C26H18Cl6N2O2 (P-1)
functional: DFT-HSE06
calculated direct gap Eg^dir: 2.77 eV
calculated SOC-corrected band gap: 2.74 eV